{"compound": "cubic Ga1 Mn1", "space_group": "P2_13", "system": "under 10 GPa", "method": "GGA-PBEsol", "density of states within about 0.2 eV of the Fermi level [states/eV per atom]": 0.806, "spin polarisation near the Fermi level [%]": -15.96, "largest spin moment on one atom [μB]": 1.723}
{"compound": "rhombohedral C2 Hf4 N1 Zn1", "space_group": "R-3m", "method": "r²SCAN", "mean Bader basin volume (Hf) [Å³]": 12.4, "mean Bader basin volume (Zn) [Å³]": 21.8, "mean Bader basin volume (C) [Å³]": 13.6, "mean Bader basin volume (N) [Å³]": 12.7}
{"compound": "orthorhombic Al1 Cu1 La2 Se5", "space_group": "Cmc2_1", "method": "r²SCAN", "electrons per atom (filled shells, La 5d)": 1.8, "electrons per atom (filled shells, La 4f)": 0.2, "band centre from the valence band top (filled shells, La 4f) [eV]": -1.75, "electrons per atom (filled shells, Cu 3d)": 9.7, "band centre from the valence band top (filled shells, Cu 3d) [eV]": -2.09, "electrons per atom (filled shells, Al 3p)": 1.7}
{"compound": "monoclinic Ag2 Al2 Mg1", "space_group": "C2/m", "system": "+1.2% (001) biaxial strain", "method": "r2SCAN+SOC", "density of states within about 0.2 eV of the Fermi level [states/eV per atom]": 0.235, "mean in-plane stress, positive in tension [GPa]": 1.256}
{"compound": "C15H17N3O", "space_group": "P-1", "method": "r2SCAN+rVV10", "mean Bader basin volume (C) [Å³]": 9.2, "mean Bader basin volume (H) [Å³]": 5.9, "mean Bader basin volume (O) [Å³]": 17.3, "mean Bader basin volume (N) [Å³]": 14.8}
{"compound": "orthorhombic Ba2 In1 O5 Y1", "space_group": "Cmc2_1", "method": "r²SCAN", "mean on site force constant (Ba) [N/m]": 114, "mean on site force constant (Y) [N/m]": 210, "mean on site force constant (In) [N/m]": 264, "mean on site force constant (O) [N/m]": 127}
{"compound": "trigonal S5 Te1 Ti1 V2", "space_group": "P3m1", "method": "r2SCAN+rVV10", "energy of formation [eV per atom]": -1.09}
{"compound": "rhombohedral Ca1 Cl6 Ge1 Na2", "space_group": "R3", "system": "-1.5% (0001) biaxial strain", "method": "HSE", "calculated band gap [eV]": 5.05}